Computed values

According to r2SCAN+rVV10, Cu<sub>2</sub>AsS<sub>6</sub> [Pnnm] has a density of 4.13 g/cm³, a cohesive energy of 3.40 eV/atom and a DOS at the Fermi level of 0.37 per eV per atom. According to r2SCAN+rVV10, potassium manganese trichloride (KMnCl<sub>3</sub>) [Pnma] has a density of 2.81 g/cm³, an energy above the lowest-energy combination of other phases of -24 meV per atom and a cohesive energy of 3.63 eV/atom. In experiments on KMnCl3 (tetragonal perovskite), the density is 2.67 g/cm³ (flotation in toluene). According to DFT (r2SCAN), the Ni-Pd-Pt compound Ni<sub>4</sub>PdPt [Amm2] has a density of 12.14 g/cm³, an energy above the lowest-energy combination of other phases of 30 meV per atom, a cohesive energy of 4.77 eV/atom and a DOS at the Fermi level of 1.24 per eV per atom. At the DFT (r2SCAN) level, EuB6 [Pm-3m] shows a density of 5.03 g/cm³, an energy above the lowest-energy combination of other phases of -176 meV per atom, a cohesive energy of 6.17 eV/atom and a DOS at the Fermi level of 0.26 per eV per atom. In the lab, it shows a density of 4.91 g/cm³ (cubic, 298 K). According to DFT (r2SCAN), KNiCoSe<sub>3</sub> (potassium nickel cobalt selenide) [C222<sub>1</sub>] has a density of 4.54 g/cm³, an energy above the lowest-energy combination of other phases of 76 meV per atom, a cohesive energy of 3.53 eV/atom and a DOS at the Fermi level of 0.33 per eV per atom. At the DFT (r2SCAN) level, CsMnCrI6 [Cmcm] shows a density of 4.12 g/cm³, an energy above the lowest-energy combination of other phases of 249 meV per atom, a cohesive energy of 2.39 eV/atom and a DOS at the Fermi level of 0.23 per eV per atom. According to DFT (r2SCAN), the Hf-Sn compound HfSn [P2<sub>1</sub>3] has a density of 10.99 g/cm³, an energy above the lowest-energy combination of other phases of 98 meV per atom, a cohesive energy of 5.11 eV/atom and a DOS at the Fermi level of 0.86 per eV per atom. At the r2SCAN+rVV10 level, Na<sub>3</sub>AlP<sub>2</sub> (sodium aluminum phosphide) [Ibam] shows a density of 1.99 g/cm³, an energy above the lowest-energy combination of other phases of -62 meV per atom and a cohesive energy of 3.01 eV/atom. Measurements on it find a density of 1.94 g/cm³ (orthorhombic, calculated from X-ray cell). At the DFT (r2SCAN) level, Ba<sub>2</sub>CuReO<sub>6</sub> (barium copper rhenium oxide) [R3m] shows a density of 7.51 g/cm³ and a cohesive energy of 5.51 eV/atom. At the r2SCAN+rVV10 level, CsYZnSe<sub>3</sub> (cesium yttrium zinc selenide) [Cmcm] shows a density of 4.89 g/cm³, an energy above the lowest-energy combination of other phases of -27 meV per atom and a cohesive energy of 4.14 eV/atom. As measured, CsYZnSe3 (Cmcm) has a density of 4.864 g/cm³ (orthorhombic, 153 K, calculated from lattice parameters, X-ray). At the DFT (r2SCAN) level, K<sub>3</sub>ZrBBr<sub>10</sub> [R3c] shows a density of 3.06 g/cm³, an energy above the lowest-energy combination of other phases of 19 meV per atom and a cohesive energy of 3.37 eV/atom. According to r2SCAN+U, FeOsO<sub>4</sub> (iron osmium oxide) [P2<sub>1</sub>/c] has a density of 8.04 g/cm³ and an energy above the lowest-energy combination of other phases of -17 meV per atom. At the DFT (r2SCAN) level, WRe<sub>2</sub>Se<sub>4</sub> (tungsten rhenium selenide) [P-1] shows a density of 9.56 g/cm³, an energy above the lowest-energy combination of other phases of -37 meV per atom and a cohesive energy of 5.24 eV/atom. According to DFT (r2SCAN), K<sub>3</sub>Ru<sub>2</sub>O<sub>8</sub> (potassium ruthenium oxide) [R-3m] has a density of 3.43 g/cm³, an energy above the lowest-energy combination of other phases of -7 meV per atom, a cohesive energy of 4.30 eV/atom and a DOS at the Fermi level of 0.65 per eV per atom. According to DFT (r2SCAN), KLaCu2Sb2 [C2/m] has a density of 5.78 g/cm³, an energy above the lowest-energy combination of other phases of 33 meV per atom, a cohesive energy of 3.62 eV/atom and a DOS at the Fermi level of 0.037 per eV per atom. At the DFT (r2SCAN) level, LiMg2Ag [Fm-3m] shows a density of 3.70 g/cm³, an energy above the lowest-energy combination of other phases of -21 meV per atom, a cohesive energy of 2.16 eV/atom and a DOS at the Fermi level of 0.32 per eV per atom.